DFT results

Within r2SCAN+U+rVV10, CsMnSn₂Cl₈ (space group P-1) is found to have an electron effective mass at 11° from [10−1] of 5.5 m₀, an electron effective mass at 20° from [110] of 7.5 m₀ and an electron effective mass at 11° from [1−11] of 41 m₀.

RbBa₂Cl₅ (space group Immm) was studied in r2SCAN+rVV10, where its b-axis electron effective mass equals 0.67 m₀, its me* along a equals 0.75 m₀ and its electron effective mass along c equals 1.0 m₀.

TmAgP₂Se₆ (space group P-31c) was studied in r2SCAN+rVV10, where its me* in the ab plane equals 1.1 m₀ and its electron effective mass along c equals 4.9 m₀.

Within r²SCAN, Ag2PHSe4 (space group P1) is found to have an electron effective mass m* along a direction tilted 22° from the reciprocal axis a* of 0.23 m₀, an electron effective mass at 10° from [1−11] of 0.31 m₀ and an electron effective mass at 18° from [1−1−1] of 0.47 m₀.

Cr₂Se₉ (space group C2/c) was studied in r2SCAN+rVV10, where its electron effective mass at 7° from [10−1] equals 2.0 m₀, its b-axis electron effective mass equals 4.7 m₀ and its electron effective mass at 20° from [101] equals 6.2 m₀.

Au₄I₃Cl (space group Cmm2) was studied in r2SCAN+rVV10, where its electron effective mass along c equals 0.39 m₀, its b-axis electron effective mass equals 0.62 m₀ and its me* along a equals 0.81 m₀.

Within r²SCAN, CdGe(PO₄)₂ (space group C2/m) is found to have an electron effective mass at 10° from [101] of 0.40 m₀, a b-axis electron effective mass of 0.42 m₀ and an electron effective mass at 2° from [10−1] of 0.47 m₀.

CaMg₂Sb₂ (space group P-3m1) was studied in r2SCAN+rVV10, where its me* in the ab plane equals 0.24 m₀ and its electron effective mass along c equals 1.3 m₀.

Cs₂Zr₇CCl₁₈ (space group R-3) was studied in r2SCAN+rVV10, where its me* in the ab plane equals 45 m₀ and its electron effective mass along c equals 11 m₀.

KInCl2 (space group P4/mmm) was studied in r2SCAN+rVV10, where its me* in the ab plane equals 0.26 m₀ and its electron effective mass along c equals 1.4 m₀.

La₃Ta₂N₅Se₂ (space group I4/mmm) was studied in r²SCAN, where its me* in the ab plane equals 0.14 m₀.

ZnMn₅Cl₁₂ (space group C2/m) was studied in r2SCAN+U+rVV10, where its b-axis electron effective mass equals 1.1 m₀ and its me* along a equals 1.1 m₀.

Na2FeGeS4 (space group I-4) was studied in r²SCAN, where its me* in the ab plane equals 4.6 m₀ and its electron effective mass along c equals 3.6 m₀.

LaBN₂ (space group R-3c) was studied in r²SCAN, where its me* in the ab plane equals 1.0 m₀ and its electron effective mass along c equals 0.72 m₀.

C₂₆H₃₄N₂O₄ (space group P-1) was studied in r2SCAN+rVV10, where its effective mass of electrons at an angle of 2° to the crystallographic b axis equals 19 m₀.

BaSn₂VCl₈ (space group P-1) was studied in r2SCAN+U+rVV10, where its electron effective mass at 19° from [1−1−1] equals 0.72 m₀, its electron effective mass at 23° from [111] equals 2.1 m₀ and its electron effective mass at 9° from [1−11] equals 4.4 m₀.

CsRbAuH₃ (space group P6₃/mmc) was studied in r²SCAN, where its me* in the ab plane equals 1.7 m₀ and its electron effective mass along c equals 0.37 m₀.

Within r2SCAN+rVV10, C11H19NO5 (space group P21) is found to have a b-axis electron effective mass of 14 m₀, an electron effective mass at 4° from [101] of 16 m₀ and an electron effective mass at 22° from [10−1] of 30 m₀.

LaTaO₃(TeO₃) (space group P-1) was studied in r²SCAN, where its electron effective mass at 19° from [11−1] equals 4.0 m₀, its electron effective mass at 23° from [1−10] equals 8.4 m₀ and its electron effective mass at 3° from [101] equals 13 m₀.

Ba₂Cu(OH)₆ (space group P2₁/c) was studied in r²SCAN, where its b-axis electron effective mass equals 14 m₀ and its electron effective mass along a direction 3° from the reciprocal axis c* equals 29 m₀.

Within r2SCAN+U, Ca₂MnO₄ (space group I4₁/acd) is found to have a me* in the ab plane of 0.31 m₀.

Within r²SCAN, Pb₅Zr₃Ti₂O₁₅ (space group R3m) is found to have a me* in the ab plane of 3.6 m₀ and an electron effective mass along c of 26 m₀.

Within r²SCAN, Cs₂TiO(P₂O₇) (space group Pnma) is found to have an electron effective mass along c of 6.7 m₀ and a b-axis electron effective mass of 8.1 m₀.

CsRbHgCl₄ (space group P2₁/m) was studied in r2SCAN+rVV10, where its b-axis electron effective mass equals 0.50 m₀, its electron m* at 8° relative to the c axis equals 0.65 m₀ and its electron effective mass m* along a direction tilted 8° from the reciprocal axis a* equals 0.77 m₀.

Within r²SCAN, Na₂HoTmS₄ (space group P2/m) is found to have an electron effective mass along a direction 4° from the reciprocal axis c* of 0.75 m₀ and an effective electron mass m*e (⊥ to that direction) of 0.50 m₀.

Within r2SCAN+rVV10, C₁₅H₁₆INO (space group P-1) is found to have an electron effective mass along a direction 4° from [100] of 1.1 m₀ and an electron effective mass at 4° from the normal to the ac plane of 5.8 m₀.

Mg₅Te₄Se (space group P3m1) was studied in r2SCAN+rVV10, where its me* in the ab plane equals 0.26 m₀ and its electron effective mass along c equals 4.2 m₀.

Within r2SCAN+rVV10, C₉H₄ClErN₂O₈ (space group P-1) is found to have an electron effective mass m* along a direction tilted 24° from the reciprocal axis a* of 13 m₀, an electron effective mass at 19° from [110] of 17 m₀ and an electron effective mass at 9° from [011] of 20 m₀.

Within r2SCAN+U, K₂MoF₆ (space group P-3m1) is found to have a me* in the ab plane of 13 m₀ and an electron effective mass along c of 7.3 m₀.

Bi₄(Te₂O₁₀)(IO₃)₂Cl₂ (space group Cc) was studied in r²SCAN, where its b-axis electron effective mass equals 1.6 m₀, its electron effective mass along a direction 5° from [100] equals 2.5 m₀ and its electron effective mass along a direction 5° from the reciprocal axis c* equals 8.2 m₀.

Within r²SCAN, NaCdP (space group Pnma) is found to have an electron effective mass along c of 0.074 m₀, a b-axis electron effective mass of 0.078 m₀ and a me* along a of 0.10 m₀.

Within r2SCAN+rVV10, C8H6CuN3 (space group P21/c) is found to have an electron effective mass at 22° from [101] of 2.4 m₀, a b-axis electron effective mass of 2.4 m₀ and an electron effective mass at 14° from [10−1] of 9.6 m₀.